r2SCAN run on orthorhombic potassium nickel arsenide K2NiAs2 [Cmcm, no. 63] finished: conventional cell volume = 527.8 Å³, number of formula units Z = 4, volume per atom = 26.39 Å³
r2SCANh run on Na2AuSb [Cmcm] finished: conventional cell volume = 410.7 Å³, number of atoms in the cell = 16
GFN1-xTB (tight binding) run on cubic Si3Sn [Fm-3m, no. 225] finished: conventional cell volume = 273.4 Å³, number of formula units Z = 4
r2SCAN run on tetragonal ordered MgCuAs0.25P0.75 [I4mm, no. 107] finished: conventional cell volume (24 atoms) = 367.9 Å³
r2SCAN+rVV10 run on monoclinic Bi2Hg3S2Cl8 [C2/m, no. 12] finished: conventional cell volume (30 atoms) = 795.0 Å³
r2SCAN+rVV10 run on triclinic silver lead ruthenium chloride Ag2PbRuCl8 [P-1, no. 2] finished: conventional cell volume (12 atoms) = 284.5 Å³, volume per atom = 23.71 Å³
PBEsol run on cubic ordered GaSb0.25As0.75 [P-43m, no. 215] finished: conventional cell volume = 192.8 Å³, number of atoms in the cell = 8, volume per atom = 24.10 Å³
SG4 run on tetragonal intermetallic Nb3ZnIn2 [P4/mmm, no. 123] finished: conventional cell volume = 106.7 Å³, number of atoms in the cell = 6
r2SCAN run on trigonal LiV2CS2 [P-3m1, no. 164] finished: conventional cell volume = 75.54 Å³, number of formula units Z = 1
PET-OMAD-S (machine-learned potential) run on Cs2AuBi [Cmcm] finished: conventional cell volume = 668.7 Å³, number of formula units Z = 4
PBE+D3 run on Cs2Ba3(P2O7)2 [P212121] finished: conventional cell volume (92 atoms) = 1639 Å³, volume per atom = 17.82 Å³
PBEsol run on tetragonal ordered In0.5Ga0.25Al0.25Sb [P-4m2, no. 115] finished: conventional cell volume = 251.3 Å³, number of atoms in the cell = 8
r2SCAN run on rhombohedral Ba2HfPoO6 [R-3, no. 148] finished: conventional cell volume (hexagonal axes, 30 atoms) = 472.5 Å³
r2SCAN+rVV10 run on cubic Fe8CN [Fm-3m, no. 225] finished: conventional cell volume = 439.1 Å³, number of formula units Z = 4, volume per atom = 10.98 Å³
SOGGA run on hexagonal tantalum gallium indium carbide Ta4GaInC2 [P-6m2, no. 187] finished: conventional cell volume = 116.3 Å³, number of formula units Z = 1
r2SCAN+rVV10 run on tetragonal francium lithium selenide FrLiSe [P4/nmm, no. 129] finished: conventional cell volume = 177.4 Å³, number of atoms in the cell = 6
PBEsol run on tetragonal BiCuSeO [P4/nmm, no. 129] finished: conventional cell volume = 135.1 Å³, number of formula units Z = 2
PBE run on triclinic Ho4B2O9 [P1, no. 1] finished: conventional cell volume (Z = 1) = 190.8 Å³, volume per atom = 12.72 Å³
r2SCAN run on Ag2SbGaTe4 [Fmm2] finished: conventional cell volume (32 atoms) = 1040 Å³
EAM (force field) run on rhombohedral intermetallic CoAlNi2 [R3m, no. 160] (remark: doubtful: it relaxed to a cell whose proportions differ from the given one's by over 8%) finished: conventional cell volume (hexagonal axes, Z = 3) = 145.1 Å³
r2SCAN run on triclinic vanadium oxide V8O15 [P-1, no. 2] finished: conventional cell volume = 455.4 Å³, number of atoms in the cell = 46
r2SCAN run on In3Ga5As7Sb [Pm] finished: conventional cell volume = 410.6 Å³, number of atoms in the cell = 16
r2SCAN+rVV10 run on orthorhombic Zn6STe5 [C222, no. 21] finished: conventional cell volume (24 atoms) = 635.5 Å³
PET-OMAD-S (machine-learned potential) run on monoclinic ZnInAlSe2S2 [C2, no. 5] finished: conventional cell volume (14 atoms) = 330.7 Å³